DFT results

r2SCAN meta-GGA run on Ba2CuO2(BO3) in P21/m finished: magnetization M = 0.0 μ_B/atom
r2SCAN meta-GGA run on Lu3Ir2Hg in P4/mmm finished: magnetization M = 0.0 μ_B/atom
r2SCAN meta-GGA run on PbYF7 in P21 finished: magnetization M = 0.0 μ_B/atom
r2SCAN+rVV10 run on NaCaNpBr6 in P-31c finished: magnetization M = 0.4 μ_B/atom
r2SCAN+rVV10 run on HfMnO4 in P21/c finished: magnetization M = 0.0 μ_B/atom
r2SCAN+U run on NiMnO2F2 in P2/c finished: magnetization M = 0.0 μ_B/atom
r2SCAN meta-GGA run on Ba3Si6O12N2 in P-3 finished: magnetization M = 0.0 μ_B/atom
r2SCAN meta-GGA run on Fe6AlSi in Cmmm finished: magnetization M = 1.8 μ_B/atom; vs measured: Fe3Al0.5Si0.5 (alloy, Fm-3m): saturation moment per atom = 1.18 μB (spontaneous magnetisation at 300 K, vibrating sample magnetometer)
r2SCAN meta-GGA run on AgGa3Cr8Se16 in P-4m2 finished: magnetization M = 0.9 μ_B/atom
r2SCAN meta-GGA run on D03 Fe3Al, (111) in-plane biaxial strain of +3.6% finished: magnetization M = 1.9 μ_B/atom; vs measured: unstrained Fe3Al (Fm-3m): saturation moment per atom = 1.3 μB
r2SCAN meta-GGA run on SrCa3O4 in R-3m finished: magnetization M = 0.0 μ_B/atom
HSE06 hybrid DFT run on Ti2SnO6 in P42/mnm finished: magnetization M = 0.0 μ_B/atom
r2SCAN meta-GGA run on Ba3Sr6Ca in P2_1/m finished: magnetization M = 0.0 μ_B/atom
MGGAC run on AcFeO6Br in P312, at the lattice parameters of AcFeO6I (remark: doubtful) finished: magnetization M = 0.2 μ_B/atom
r2SCAN meta-GGA run on Ti2Fe5AlB2 in P4/mbm finished: magnetization M = 0.5 μ_B/atom
DFT-LDA run on Nb in Im-3m finished: magnetization M = 0.0 μ_B/atom
r2SCAN meta-GGA run on Na2YPuO6 in R3 finished: magnetization M = 0.0 μ_B/atom
r2SCAN meta-GGA run on Sc6Sn2C in Fm-3m finished: magnetization M = 0.3 μ_B/atom
r2SCAN+rVV10 run on La6ZnSb2 in P-62m finished: magnetization M = 0.6 μ_B/atom
r2SCAN meta-GGA run on Fe4Pd5Au in P4/mmm finished: magnetization M = 1.4 μ_B/atom
r2SCAN meta-GGA run on RbMnH4 in C2/m finished: magnetization M = 0.5 μ_B/atom
r2SCAN meta-GGA run on Rh2P in Fm-3m finished: magnetization M = 0.0 μ_B/atom
r2SCAN+U run on InPuVCl6 in P-31c finished: magnetization M = 0.0 μ_B/atom
r2SCAN meta-GGA run on Mg2Ga in Pnma finished: magnetization M = 0.0 μ_B/atom
r2SCAN+rVV10 run on BaLaPd2Sb2 in P-3m1 finished: magnetization M = 0.0 μ_B/atom
DFT (PBEsol) run on Fe5Co6Ga(001) slab in Immm, d_slab = 11.9 Å finished: magnetization M = 1.9 μ_B/atom
r2SCAN+U run on KTi3Si2O(PO4)6 in P-31c finished: magnetization M = 0.0 μ_B/atom
mBEEF run on MnPt7 in Cmmm, -0.75% biaxial strain in the (001) plane finished: magnetization M = 0.6 μ_B/atom
DFT (PBEsol) run on CrFe2Pd2 in I4/mmm, pressure: 1.5 GPa (remark: doubtful) finished: magnetization M = 0.7 μ_B/atom
r2SCAN+U run on Sr2Mn(CO3)F5 in P2_1/c (remark: the magnetic order is undecided) finished: magnetization M = 0.3 μ_B/atom
r2SCAN+D3 run on FeAl2O4 in Fd-3m (remark: D3 may have made this false; in its own antiferromagnetic order) finished: magnetization M = 0.0 μ_B/atom
optB86b-vdW+U run on RbCrTeS in Cm finished: magnetization M = 0.8 μ_B/atom